Computed values

Formula  Symmetry  Theory  Remark  Result
Li2HfIn3  P4/mmm, no. 123  hybrid DFT (HSE06)  -  unit cell volume (Z = 1) 116.9 Å³
CO2  P42/mnm  DFT (LDA)  -  volume of the unit cell (Z = 2) 47.42 Å³; volume per atom 7.904 Å³
LiBeBi  P6_3/mmc, no. 194  r²SCAN+D3(BJ)  -  conventional cell volume (Z = 2) 123.6 Å³
zinc-blende CdS  F-43m  DFT (PBEsol)  -  volume of the conventional unit cell (Z = 4) 198.4 Å³; volume per atom 24.81 Å³
spinel CdIn2O4  -  SevenNet-0+D3(BJ) (machine-learned potential)  -  cell volume V 796.8 Å³; number of formula units Z 8; volume per atom 14.23 Å³
MnCoPd2Cu8  I4mm, no. 107  MACE-MPA-0 (machine-learned potential)  -  volume of the unit cell (Z = 2) 305.8 Å³
MgZn2S2Te  Imm2, no. 44  DFT (PBEsol)  -  unit cell volume 277.8 Å³; number of formula units Z 2
δ-MoN  P6_3mc, no. 186  DFT (r2SCAN)  -  conventional cell volume (Z = 8) 160.6 Å³
Lu7Ru2S2  Imm2, no. 44  DFT (r2SCAN)  -  cell volume (Z = 2) 482.9 Å³; volume per atom 21.95 Å³
Sr2Pd2In  C2/c, no. 15  DFT (PBEsol)  -  unit cell volume 497.0 Å³; number of formula units Z 4
rock-salt CrTe  -  SevenNet-l3i5 (machine-learned potential)  -  volume of the conventional unit cell (Z = 4) 187.2 Å³
PbS2  P4_2/nmc, no. 137  MACE-MPA-0+D3(BJ) (machine-learned potential)  doubtful: it relaxed to a cell whose proportions differ from the given one's by over 8%  unit cell volume 149.4 Å³; number of formula units Z 2
C6H8I4Hg2N2  P-1  rVV10  -  conventional cell volume (Z = 1) 385.9 Å³; volume per atom 17.54 Å³
Rh6CoNiAl8  I4/mmm, no. 139  hybrid DFT (HSE06)  -  volume of the conventional unit cell (32 atoms) 406.1 Å³; volume per atom 12.69 Å³
LaSc2InN4  I4/mmm, no. 139  DFT (PBEsol)  -  unit cell volume 216.0 Å³; number of atoms in the cell 16; volume per atom 13.50 Å³
RbBaPS4  Pnma  DFT (r2SCAN)  -  conventional cell volume 800.0 Å³; number of atoms in the cell 28